Computed values

r²SCAN+rVV10 run on Sr6TeSe3S2 (C2/m) finished: unit cell volume = 730.6 Å³, number of formula units Z = 2
DFT (PBEsol) run on IrAgCd₄Al₂ (R3m) finished: conventional cell volume (hexagonal axes, 24 atoms) = 463.5 Å³
r2SCAN meta-GGA run on Mo5Ge3 (P63/mcm) finished: unit-cell volume = 244.6 Å³, number of atoms in the cell = 16
HSE06 hybrid DFT run on NiMn (R3̄m) finished: cell volume (hexagonal axes) = 165.8 Å³, number of atoms in the cell = 12, volume per atom = 13.81 Å³
DFT (PBEsol) run on Mg2Cd4Se2S3Te (Cm) finished: unit cell volume = 641.0 Å³, number of atoms in the cell = 24, volume per atom = 26.71 Å³
r2SCAN meta-GGA run on Cs2Sn2Te3 (I213) finished: unit cell volume = 1591 Å³, number of atoms in the cell = 28
r²SCAN+rVV10 run on Bi₂AuO₂I₃ (Cmme) finished: cell volume V = 835.8 Å³, number of atoms in the cell = 32
HSE06 hybrid DFT run on YRuIrGa₂ (I4̄m2) finished: conventional cell volume = 178.5 Å³, number of formula units Z = 2, volume per atom = 17.85 Å³